trigonal Sr<sub>3</sub>Mn<sub>2</sub>Cu<sub>2</sub>P<sub>4</sub> [No. 164]; r2SCAN+SOC; magnetocrystalline anisotropy K: -0.20 MJ/m³; MAE: -0.14 meV per magnetic atom
tetragonal Ba<sub>2</sub>CuSi<sub>2</sub>O<sub>7</sub> [No. 113]; r2SCAN meta-GGA; specific heat capacity at constant volume c<sub>V</sub> (T = 298 K): 0.430 J/(g K)
rock salt TbSe [No. 225]; r2SCAN meta-GGA; mean atoms-in-molecules (AIM) charge on Tb: 1.60 e; mean atoms-in-molecules (AIM) charge on Se: -1.60 e
monoclinic Ca<sub>9</sub>In<sub>3</sub>O<sub>2</sub> [No. 12], interchange of one Ca atom and one In atom, charge: 0; r2SCAN meta-GGA; close anti-site pair energy: 2.37 eV
triclinic Ag<sub>5</sub>Os<sub>2</sub>Cl<sub>12</sub> [No. 2]; r2SCAN+rVV10; average Bader volume of Ag: 20.2 Å³; average Bader volume of Os: 16.0 Å³; average Bader volume of Cl: 26.5 Å³
tetragonal V<sub>4</sub>Mn<sub>5</sub>Si [No. 123]; r2SCAN meta-GGA; absorptive part ε<sub>2</sub> of the interband dielectric function averaged from 800 to 2500 nm: 29
trigonal ordered MoSe<sub>0.5</sub>S<sub>1.5</sub> [No. 156], fluorine incorporated on the sulfur sublattice (F<sub>S</sub>), 1a site, fractional coordinates 0, 0, 0.37, growth limit where the defect forms most readily; r2SCAN+rVV10 with HSE06 band edges (remark: further charges may be stable); charge-state +1 formation energy (E<sub>F</sub> at the VB maximum): 0.64 eV; charge-state -1 formation energy (E<sub>F</sub> at the VB maximum): 2.97 eV
tetragonal KRh<sub>2</sub>As<sub>2</sub> [No. 139]; r2SCAN+rVV10; shear modulus: 35 GPa; Young's modulus (Y): 87 GPa
YbMn4Al8 [I4/mmm]; r2SCAN meta-GGA; average Bader volume of Yb: 15.7 Å³; average Bader volume of Mn: 18.4 Å³; average Bader volume of Al: 14.0 Å³
monoclinic Sc<sub>2</sub>Se<sub>3</sub> [No. 12]; HSE06+SOC; thermopower S (undoped, best-conducting direction, 600 K): -188 μV K⁻¹; thermopower S (undoped, best-conducting direction, 900 K): -147 μV K⁻¹; thermopower S at 600 K (undoped, direction of second-highest electrical conductivity): -122 μV K⁻¹; thermopower S at 900 K (undoped, direction of second-highest electrical conductivity): -71 μV K⁻¹; intrinsic thermopower along the third most conductive direction at 900 K: -20 μV K⁻¹
CoF<sub>2</sub>(110) with an Au(100) overlayer; r2SCAN+rVV10 (remark: this method failed a lab check: work of separation); W<sub>sep</sub>: 0.660 J m-2
cubic HfO<sub>2</sub>(110) with a cubic CuI(110) overlayer; r2SCAN+rVV10; W<sub>sep</sub>: 0.657 J m-2; closest atomic contact across the interface: 1.91 angstrom; interfacial dipole energy: 2.30 eV
CaRhIn4 [Pmma]; HSE06+SOC; intrinsic thermopower at 300 K: 1 μV K⁻¹; intrinsic thermopower at 600 K: 1 μV K⁻¹; intrinsic thermopower at 900 K: 2 μV K⁻¹
NaYPuBr6 [P-31c]; r2SCAN+rVV10; ΔE<sub>f</sub>: -1.93 eV/atom
1T-VSe<sub>2</sub> [No. 164]; rVV10; shear modulus of a randomly oriented polycrystal: 23.0 GPa; polycrystalline Young's modulus E: 57.2 GPa; Poisson's ratio of a randomly oriented polycrystal: 0.243; C11: 96.3 GPa; C12: 11.1 GPa; C13: 21.4 GPa
orthorhombic Ba<sub>3</sub>Zn<sub>4</sub>Sn<sub>4</sub> [No. 71]; r2SCAN meta-GGA; real part of the dielectric function at 633 nm: 8.0; imaginary relative permittivity (2nk) at 633 nm: 22
monoclinic CaTeO<sub>4</sub> [No. 14]; r2SCAN meta-GGA; ratio of bulk to shear moduli (K/G): 1.67; longitudinal sound velocity: 6.43 km/s; sound velocity v<sub>T</sub> (shear mode): 3.71 km/s; Debye velocity: 4.12 km/s; θ<sub>D</sub>: 523 K; minimum phonon thermal conductivity: 1.4 W m⁻¹ K⁻¹
L12 CrPd<sub>3</sub>; r2SCAN meta-GGA; small-sphere absorption in water over the 400–700 nm range: 19 μm²/μm³; small-sphere absorption in water over the 700–1350 nm range: 3.4 μm²/μm³
orthorhombic Sc<sub>3</sub>IrC<sub>4</sub> [No. 71], positive charge carriers (holes); r2SCAN+SOC (remark: The undoped crystal's own electrons and holes change the coefficient by 10 μV/K or more up to 10²¹ per cm³ at 300 K, up to 10²¹ at 600 K and up to 10²¹ at 900 K, and the second set's often at heavier doping and lower temperature too. Those values hang on the overlap, and on giving electrons and holes the same relaxation time. r2SCAN can close a real gap); thermopower S with 1e+18 carriers/cm³ at 600 K: 15 μV K⁻¹; thermopower S with 1e+19 carriers/cm³ at 600 K: 15 μV K⁻¹; thermopower S with 1e+20 carriers/cm³ at 600 K: 15 μV K⁻¹; thermopower S with 1e+21 carriers/cm³ at 600 K: 13 μV K⁻¹
rhombohedral CdZn<sub>3</sub>S<sub>2</sub>Te<sub>2</sub> [No. 160]; MS2 (remark: doubtful: the gap is so narrow that the bands may be crossed or inverted); calculated electronic band gap: 0.07 eV
AgPd(BF4)F2 [P1]; HSE06 hybrid DFT; calculated electronic band gap: 3.07 eV
hexagonal Ca<sub>5</sub>Mg<sub>19</sub>Si<sub>12</sub> [No. 189]; HSE06 hybrid DFT; calculated electronic band gap: 0.00 eV
tetragonal AlN [No. 136]; r2SCAN+SOC; spin-orbit-induced spin splitting in the valence band: 0.00 meV; valence-band linear Rashba/Dresselhaus spin-splitting coefficient: 0.00 eV Å; spin splitting Δ<sub>CB</sub>: 0.00 meV; SOC-induced spin-splitting parameter α (conduction band): 0.00 eV Å
trigonal Tm<sub>2</sub>O<sub>2</sub>S [No. 164], electron carriers; r2SCAN+SOC; peak relaxation-time-normalized power factor at 300 K with S at least 100 μV K⁻¹ in absolute value: 7.2 ×10¹⁰ W/(m K² s)
rhombohedral LaPdNiZn [No. 160]; SevenNet-l3i5 (machine-learned potential); bulk modulus K: 98 GPa
amorphous Al3O3N, Ge on Al's site, mean over sites; r2SCAN meta-GGA (remark: the same calculation in HSE06 failed its lab check in oxides; a learned potential made the glass); E(+/0) - E<sub>VBM</sub>: 2.72 eV; E(0/−) - E<sub>VBM</sub>: 1.83 eV; E(+/−) - E<sub>VBM</sub>: 2.28 eV
monoclinic ZrTiPt<sub>2</sub>Sn<sub>2</sub> [No. 6], 119Sn Mössbauer resonance; r2SCAN meta-GGA; average Mössbauer isomer shift (IS) referenced to CaSnO<sub>3</sub> or SnO<sub>2</sub>: 1.47 mm/s
a-Si–As–Se (11 at.% Si, 6 at.% As and 83 at.% Se); r2SCAN+rVV10 (remark: a learned potential made the glass; its conductivities tend to be high); k<sub>min</sub>(300 K) in the Cahill-Pohl model: 0.23 W m⁻¹ K⁻¹; high-temperature limit of the Cahill-Pohl minimum thermal conductivity: 0.24 W m⁻¹ K⁻¹; longitudinal sound velocity: 2.03 km/s; shear-wave velocity V<sub>S</sub>: 1.08 km/s
La4AcN5 [Immm]; r2SCAN meta-GGA; DOS at E<sub>F</sub> with SOC: 0.03 per eV per atom
La3Au2Sb3 [P63/mmc]; r2SCAN+rVV10; stiffness coefficient c<sub>11</sub>: 124 GPa; stiffness coefficient c<sub>12</sub>: 59.3 GPa; stiffness coefficient c<sub>13</sub>: 45.2 GPa; stiffness coefficient c<sub>33</sub>: 91.3 GPa; stiffness coefficient c<sub>44</sub>: 49.0 GPa
tetragonal CaCu<sub>2</sub>GeSi [No. 107]; MACE-MPA-0 (machine-learned potential); G<sub>H</sub>: 44.63 GPa; E<sub>VRH</sub>: 114.1 GPa; C11: 149.5 GPa; C12: 26.35 GPa; C13: 68.11 GPa; C33: 159.5 GPa
cubic Cu<sub>3</sub>SbSe<sub>4</sub> [No. 215]; r2SCAN meta-GGA (remark: without LO-TO splitting); top zone-centre optical mode: 197 1/cm